Compound & Symmetry & Case & Method & Remark & Result \\
\hline
Ir2AuZn3 & Cmmm & - & DFT-PBEsol & - & DOS near E$_F$ (about ±0.2 eV) 0.191 states/eV per atom; Voigt–Reuss–Hill shear modulus 76.58 GPa; E$_{VRH}$ 204.3 GPa; ν$_H$ 0.334; aggregate compressional wave velocity V$_P$ 4.454 km s⁻¹; aggregate shear-wave velocity V$_S$ 2.223 km s⁻¹ \\
FeB-type ZrSi(210)–Nb(110) interface & - & - & r²SCAN+rVV10 & - & interlayer distance at the interface 1.97 Å \\
cubic Ni(100) on a tetragonal Cu$_2$HgGeS$_4$(001) substrate & - & - & r²SCAN+rVV10 with HSE06 band edges & this method failed a lab check: a barrier's change between two metals on one substrate & n-SBH 0.42 eV; p-SBH 0.66 eV \\
ordered Hf$_{0.75}$Ti$_{0.25}$As & P3m1, no. 156 & - & DFT-r2SCAN & - & volume-normalized absorption cross section of a small nanosphere in water (400–700 nm) 17 μm²/μm³; volume-normalized absorption cross section of a small nanosphere in water (700–1350 nm) 5.6 μm²/μm³ \\
Co$_3$Cr$_2$H$_6$ & C2/m, no. 12 & double counting: fixed, bands: r2scan, kelvin: 600 & r²SCAN+DMFT at 600 K with a fixed double counting, paramagnetic & - & DMFT gap in the paramagnetic phase 0.0 eV; largest dynamically screened local magnetic moment along a single axis in the paramagnetic phase (DMFT) 1.06 μB; largest equal-time local moment along one axis in DMFT 2.31 μB \\
Y2RhIr & P4/mmm & - & DFT-r2SCAN & - & perceptual lightness L* 77; CIELAB a* 5; b* (CIELAB color) 24; chroma (C*$_{ab}$) 24 \\
PbCd$_3$Ca$_4$ & I4/mmm, no. 139 & - & DFT-r2SCAN & - & calculated density 5.19 g/cm3; decomposition energy ΔE$_d$ (compound minus competing phases) 21 meV atom⁻¹; cohesive energy 2.28 eV atom⁻¹; density of states at the Fermi level 0.44 per eV per atom \\
Al$_{12}$Ga$_{17}$ & I$\bar{4}$3m, no. 217 & - & DFT-r2SCAN & - & ε″ (interband, 3 eV) 6.1; ε″ (interband, 5 eV) 1.2 \\
HfZr3Sb4 & R3 & - & DFT-r2SCAN & - & EFG tensor eigenvalue V$_{zz}$ for Hf 6.66 ×10²¹ V/m²; asymmetry parameter of the electric field gradient at Hf 0.00; absolute value of the nuclear quadrupole coupling constant of hafnium 543 MHz; highest Hf NQR frequency 116 MHz; EFG tensor eigenvalue V$_{zz}$ for Zr 2.99 ×10²¹ V/m²; asymmetry parameter of the electric field gradient at Zr 0.01 \\
RhMgSc$_3$ & C2/m, no. 12 & - & DFT-r2SCAN & - & cell volume per atom 21.0 Å3/atom \\
W$_4$Ta$_5$ & I4/mmm, no. 139 & - & DFT-r2SCAN & - & G-modulus 73.1 GPa; Young's modulus 200 GPa; Poisson coefficient 0.36; calculated density 17.8 g/cm3; bulk modulus −V(∂P/∂V) 245 GPa; universal anisotropy 0.15 \\
Cu4Au3Ga2 & C2/m & - & DFT-r2SCAN & - & width of the photon-energy range with hyperbolic dispersion 0.00 eV; mean imaginary part of the interband dielectric function from 800 to 2500 nm 36 \\
Ca$_5$Si$_2$N$_6$ & C2/m, no. 12 & Fe$_{\mathrm{Ca}}$ defect, 4i Wyckoff site with reduced coordinates (0.09, 0, 0.71) & r²SCAN with HSE06 band edges & - & E(1+/2+) - E$_{VBM}$ 0.46 eV; E$_{CBM}$ - E(1+/2+) 3.26 eV; E(0/1+) - E$_{VBM}$ 1.78 eV; E$_{CBM}$ - E(0/1+) 1.94 eV; E(1-/0) - E$_{VBM}$ 2.92 eV; E$_{CBM}$ - E(1-/0) 0.80 eV \\
YCuGa & C2/m & - & DFT-r2SCAN & - & perceptual lightness L* 76; CIELAB a* 0.00; b* (CIELAB color) 11; chroma (C*$_{ab}$) 11 \\
monoclinic MgMoO$_4$(110)/cubic CdS(110) stack & - & - & r²SCAN+rVV10 & - & ideal work of separation (W$_{sep}$) 0.386 J m⁻²; shortest distance across the interface 2.34 Å; interfacial dipole shift -0.606 eV \\
V$_4$Si$_4$O$_{13}$ & P$\bar{1}$, no. 2 & - & DFT-HSE06 & - & calculated band gap E$_g$ 1.09 eV \\
Ga$_5$Cu$_2$Y & Immm, no. 71 & - & DFT-r2SCAN & - & volume-normalized absorption cross section of a small nanosphere in water (400–700 nm) 9.3 μm²/μm³; volume-normalized absorption cross section of a small nanosphere in water (700–1350 nm) 3.1 μm²/μm³ \\
Cu$_5$Ba$_{10}$O$_{17}$ & P$\bar{1}$, no. 2 & (010)-oriented surface, top layer O, then Ba and Cu and, on the other side, top layer BaO, then O and Cu & DFT-r2SCAN & - & mean surface excess energy per unit area 0.75 J m⁻²; directionally averaged mean tensile surface stress f 0.7 N/m \\
ScPd$_3$–Ge(110) interface & - & - & r²SCAN with HSE06 band edges & this method failed its lab check & n-SBH 0.46 eV; p-SBH 0.19 eV \\
Ti$_3$GeO$_8$ & Cmmm, no. 65 & - & r²SCAN+rVV10 & - & G-modulus 125 GPa; Young's modulus 320 GPa \\
Si(CN2)2 & Pn-3m & - & DFT-r2SCAN & - & ε$_∞$ (r2SCAN) 2.47 \\
VO & R$\bar{3}$m, no. 166 & starting from the R$\bar{3}$m structure & PBEsol+DMFT & - & largest lasting magnetic moment of any d shell in the paramagnetic regime 0.522 μB; maximum equal-time d-shell moment 1.785 μB; quasiparticle mass enhancement 1/Z 1.868 \\
In$_4$CdP$_4$Se & R3m, no. 160 & +2.4% [1$\bar{1}$00]/[11$\bar{2}$0] shear strain & DFT-HSE06 & - & softest optical mode frequency at q = 0 (negative if unstable) 34.19 1/cm \\
BaCu2Ga & R-3m & - & phonons alone in r²SCAN, at 300 K & - & electron λ$_{mfp}$ (300 K, r2SCAN, any SOC correction applied) 6.4 nm; resistivity due to electron-phonon scattering at room temperature 22.14 μΩ·cm \\
Sn$_4$In$_2$Mg$_5$ & P2/m, no. 10 & - & DFT-r2SCAN & - & density of states at the Fermi level with spin-orbit coupling 0.41 per eV per atom \\
Ca4LaO(BO3)3 & Cm & Li on Ca's site, site 4b at 0.13 0.32 0.34, in the growth that favours it most & r²SCAN with HSE06 band edges & further charges may be stable & defect formation energy E^f for a mid-gap Fermi level -0.16 eV \\
BaZnBi2 & I4/mmm & - & r²SCAN+rVV10 & - & unscreened free-electron (Drude) plasma energy 3.69 eV; lowest principal unscreened plasma frequency 0.65 eV; lowest plasmon energy 11.51 eV; solar absorptivity of the opaque material 51 %; daylight transmission at 10 nm thickness 34 %; width of the photon-energy range with hyperbolic dispersion 1.07 eV \\
CuCaN & P4$_2$/mmc, no. 131 & - & r²SCAN + SOC & The undoped crystal's own electrons and holes change the coefficient by 10 μV/K or more up to 10¹⁹ per cm³ at 600 K and up to 10²⁰ at 900 K, and the second set's often at heavier doping and lower temperature too. Those values, of which some even have their sign reversed, hang on the gap, and on giving electrons and holes the same relaxation time. r2SCAN usually makes a gap too narrow. HSE06 gives these bands a gap of 1.36 eV & undoped a-axis Seebeck coefficient at room temperature -501 uV/K; undoped a-axis Seebeck coefficient at 600 K -265 uV/K; undoped a-axis Seebeck coefficient at 900 K -178 uV/K; c-axis Seebeck coefficient α$_c$ (undoped, T = 300 K) -744 uV/K; c-axis Seebeck coefficient α$_c$ (undoped, T = 600 K) -412 uV/K; c-axis Seebeck coefficient α$_c$ (undoped, T = 900 K) -319 uV/K \\
BaNi2Sb2 & I4/mmm & - & DFT-r2SCAN & - & bulk resistivity times mean free path along the axis where the product is largest 18.5 ×10⁻¹⁶ Ω m² \\
ZnAg$_2$BaF$_6$ & P2$_1$/c, no. 14 & - & DFT-r2SCAN & - & average electron effective mass 0.50 m_0 \\
ordered K$_{0.25}$Rb$_{0.75}$SrBi & I4mm, no. 107 & - & DD-RSH-CAM & - & calculated band gap E$_g$ 1.47 eV \\
Hg3ZrSe2F6 & P-3m1 & - & DFT-r2SCAN & - & EFG tensor eigenvalue V$_{zz}$ for F 2.95 ×10²¹ V/m²; asymmetry parameter of the electric field gradient at F 0.70 \\